sodium zinc aluminum telluride (NaZn₂AlTe₄) (space group I-42m) / r²SCAN+rVV10 / hole effective mass in the ab plane 0.80 m₀ / hole effective mass along c 0.67 m₀
barium platinum fluoride (BaPtF) (space group R-3m), for T = 600 K / DFT (r2SCAN) / lattice thermal conductivity κL 3.0 W/mK / lattice thermal conductivity κ_pure of isotopically pure material 3.0 W/mK / lattice thermal conductivity κL for 100 nm grains 2.2 W/mK / lattice thermal diffusivity 1.7 mm²/s / isochoric heat capacity per unit volume 1.77 MJ/(m³ K) / anharmonic phonon linewidth as a percentage of phonon frequency (weighted by heat capacity) 5.9
Y2CrPt4Ge3 (space group P-4m2) / DFT (r2SCAN) / Drude plasma frequency 2.99 eV / root-mean-square Fermi velocity 3.19 ×10⁵ m/s / interconnect figure of merit ρλ 18.7 ×10⁻¹⁶ Ω m² / minimum plasma frequency 1.81 eV / max. plasma freq. 3.43 eV / product of resistivity and electron mean free path along the most favourable axis 14.3 ×10⁻¹⁶ Ω m²
NbVO4 (space group C2/c) / r²SCAN+U / EFG Vzz (Nb) -12.1 ×10²¹ V/m² / EFG asymmetry parameter η at the Nb site 0.61 / absolute value of the nuclear quadrupole coupling constant of niobium 93.5 MHz / highest Nb NQR frequency 15.1 MHz / EFG Vzz (V) -7.59 ×10²¹ V/m² / EFG asymmetry parameter η at the V site 0.50
lead ytterbium fluoride (PbYbF₅) (space group C2/c) / DFT (r2SCAN) / Yb magnetic moment 0.97 μ_B
intermetallic Ba₂AgGa₇ (space group P-4m2) / DFT (r2SCAN) / bulk modulus B 54 GPa
intermetallic Hf₂NiPt₅ (space group Pbam) / DFT (r2SCAN) / Hf 5d orbital occupancy per atom 2.9 / barycentre of the filled part of the Hf 5d band referenced to the Fermi energy -4.59 eV / Ni 3d orbital occupancy per atom 8.9 / barycentre of the filled part of the Ni 3d band referenced to the Fermi energy -2.22 eV / Pt 5d orbital occupancy per atom 8.9 / barycentre of the filled part of the Pt 5d band referenced to the Fermi energy -4.54 eV
LaYbS3 (space group Pnma) / DFT (r2SCAN) / EFG Vzz (La) -11.0 ×10²¹ V/m² / EFG asymmetry parameter η at the La site 0.40 / absolute value of the nuclear quadrupole coupling constant of lanthanum 54.7 MHz / highest La NQR frequency 11.5 MHz